First-principles data

Q: What does HSE06 give for beta-Mn2V2O7 [C2/m]?
A: The volume of the conventional unit cell is 282.9 Å³ and the number of atoms in the cell is 22.

Q: What does r2SCAN give for C15 TaCo2 [Fd-3m]?
A: The unit-cell volume (Z = 8) is 307.9 Å³.

Q: What does r2SCAN give for Rb2Cd5Sn3 [I4/mmm]?
A: The cell volume (20 atoms) is 637.0 Å³ and the volume per atom is 31.85 Å³.

Q: What does PET-OMat-S+D3(BJ) (machine-learned potential) give for K2HgBr3Cl [Cm]?
A: The unit cell volume (Z = 2) is 453.6 Å³.